DFT results

crystal	space group	theory	result
Ca2Pd2Ag	C2/c	hybrid DFT (HSE06)	unit-cell volume (20 atoms) 443.7 Å³; volume per atom 22.18 Å³
AsCs3Nb2Se11	Cc	r2SCAN+D4	unit-cell volume 2177 Å³; number of atoms in the cell 68
Ag6SnSb	P4/mmm	DFT (PBEsol)	unit-cell volume 146.8 Å³; number of formula units Z 1
C7H6N2	P21	r2SCAN+D3(BJ)	unit-cell volume (30 atoms) 277.7 Å³; volume per atom 9.258 Å³
BeCl4GaTl	P21/m	r2SCAN+rVV10	unit-cell volume (14 atoms) 342.4 Å³; volume per atom 24.46 Å³
Al2IrRu2Ti	Cmmm	r2SCAN+SOC	unit-cell volume (Z = 2) 164.5 Å³
Ca2O4Pt	Cmmm	DFT (r2SCAN)	unit-cell volume (Z = 2) 203.5 Å³
ZnZrN2	P-3m1	r2SCAN+D4	unit-cell volume 98.24 Å³; number of formula units Z 2
Pt3Rh6Se16	P-1	r2SCAN+rVV10	unit-cell volume 493.5 Å³; number of atoms in the cell 25
N7Nb4Ta3	I4mm	PET-OMat-S (machine-learned potential)	unit-cell volume (28 atoms) 307.3 Å³
Pt2Ru2GeSi3	Pm	MACE-MPA-0 (machine-learned potential)	unit-cell volume 119.2 Å³; number of formula units Z 1
Mg2Y3	P4/mmm	PET-MAD-S 1.6 (machine-learned potential)	unit-cell volume (Z = 2) 290.1 Å³; volume per atom 29.01 Å³